DFT results

rhombohedral copper gold tantalum telluride Cu3Au3Ta2Te8 (R3m), temperature: 600, bands: hse06, carriers: electrons, doping: 19 / AMSET without the carriers' screening of phonons (r2SCAN's bands fitted to HSE06's, with spin-orbit coupling) / μ_n at 600 K from AMSET 15 cm² V⁻¹ s⁻¹ / AMSET electron mobility along the second-best axis at 600 K 14 cm² V⁻¹ s⁻¹ / ratio of POP to total scattering rate for electrons in the pristine crystal at T = 600 K 78 % / 1/τ_POP (electrons, pure crystal, 600 K) 49.0 per ps / electron mobility at n = 10¹⁹ cm⁻³ and 600 K (AMSET) 10 cm² V⁻¹ s⁻¹ / σ (AMSET, n_e = 10¹⁹ cm⁻³, T = 600 K) 16 S/cm
TlLaSe2 (R-3m) / AMSET without the carriers' screening of phonons (r2SCAN's bands fitted to HSE06's, with spin-orbit coupling) / μ_n at 600 K from AMSET 3 cm² V⁻¹ s⁻¹ / AMSET power factor at 600 K and optimal electron doping 9.2 μW/(cm K²) / AMSET thermopower at n = 10¹⁹ cm⁻³ and T = 600 K -507 μV/K / maximum figure of merit zT under electron doping at 600 K using an assumed lattice thermal conductivity 0.40 / AMSET electron mobility along the second-best axis at 600 K 4 cm² V⁻¹ s⁻¹ / 1/τ_POP (electrons, pure crystal, 600 K) 493.6 per ps